Calculated properties

According to r²SCAN, K₃O₆Os (space group P2₁) (remark: the magnetic order is undecided) has a net magnetic moment of 1.0 μB per formula unit.
At the HSE06 level, V2Re2S3Te5 (space group P3m1) (remark: doubtful; another spin order may be lower) shows a net magnetic moment of 3.45 μB per formula unit.
According to r²SCAN, Pt₈TeZn₆ (space group P4/mmm) has a net magnetic moment of 0.00 μB per formula unit.
According to r²SCAN, Ba₂EuO₆Re (space group Fm3̄m) has a net magnetic moment of 8.0 μB per formula unit.
According to r²SCAN, Ba₃O₅P₂U₂ (space group I4/mmm) has a net magnetic moment of 0.00 μB per formula unit.
At the r²SCAN level, Ba₄O₉Ta₂ (space group P6̄) shows a net magnetic moment of 0.00 μB per formula unit.
According to r²SCAN, AlB2-type B₂Mn has a net magnetic moment of 0.00 μB per formula unit.
At the PBE+U level, CdNiO₁₀V₃ (space group C2/m) (remark: another spin order may be lower) shows a net magnetic moment of 1.01 μB per formula unit.